Calculations on Sn4Al7Mg4Na15O30 in P1, #1 with HSE06 hybrid DFT yield a calculated band-gap energy of 1.32 eV.

Calculations on Th6P5 in C2/m, #12 (spin-unpolarized) with HSE06 hybrid DFT yield a calculated band-gap energy of 0.00 eV.

With HSE06 hybrid DFT, we obtain for TlTbF4 in P3m1 (remark: 4f levels left out) a calculated band-gap energy of 5.08 eV.

As measured, SiTe (amorphous) has an optical gap of 1.24 eV (mobility edge to mobility edge transition, pump-probe reflectivity). With HSE06 hybrid DFT, we obtain for SiTe (silicon monotelluride) in Cmc21, #36 a calculated band-gap energy of 0.96 eV.

Calculations on K2O2 (potassium peroxide) in Cmce, #64 with PBE0 yield a calculated band-gap energy of 4.74 eV.

With HSE06 hybrid DFT, we obtain for TiNaRbGeO5 in Cmme, #67 a calculated band-gap energy of 4.87 eV.

Calculations on VTlF8 in Amm2, #38 (+2% [001] uniaxial strain) with GW (G0W0 from r²SCAN) yield a calculated band-gap energy of 4.05 eV.

With HSE06 hybrid DFT, we obtain for InRhAu2 in P4/mmm, #123 a calculated band-gap energy of 0.00 eV.

Calculations on BiRh2Sb in P-6m2, #187 with HSE06 hybrid DFT yield a calculated band-gap energy of 0.00 eV.

With HSE06 hybrid DFT, we obtain for CO2 in P42/mnm (started as P41212) a calculated band-gap energy of 8.43 eV.

With HSE06 hybrid DFT, we obtain for TiScMgS4 in Imma, #74 a calculated band-gap energy of 1.34 eV.

With revTPSS, we obtain for Al3InAs2Sb2 in R3m, #160 a calculated band-gap energy of 0.59 eV.